First-principles data

crystal & space group & method & result \\
\hline
LiUBrF4 & C2/m & HSE & calculated smallest direct gap 3.25 eV \\
ScWO$_5$ & C2/c, No. 15 & r2SCAN+U & calculated smallest direct gap 1.54 eV \\
Ca$_3$FeAlSi$_3$O$_{12}$ & Ia$\bar{3}$, No. 206 & HSE & calculated smallest direct gap 4.13 eV \\
K$_2$MgI$_2$Br$_2$ & C2/m, No. 12 & HSE & calculated smallest direct gap 4.64 eV; bandgap calculated with spin–orbit coupling (SOC) 4.41 eV; calculated minimum direct band gap with spin-orbit coupling 4.41 eV \\
Ca$_3$Fe$_2$Mo$_2$O$_{12}$ & P1, No. 1 & HSE & calculated smallest direct gap 3.06 eV \\
K$_3$CuO$_3$ & P$\bar{1}$, No. 2 & r2SCAN+U & calculated smallest direct gap 1.44 eV \\
K$_2$TlVTe$_4$ & I$\bar{4}$2m, No. 121 & HSE & calculated smallest direct gap 1.51 eV; bandgap calculated with spin–orbit coupling (SOC) 1.38 eV; calculated minimum direct band gap with spin-orbit coupling 1.38 eV \\
RaLuAgS$_3$ & C2/m, No. 12 & r²SCAN & calculated smallest direct gap 1.45 eV; bandgap calculated with spin–orbit coupling (SOC) 1.40 eV \\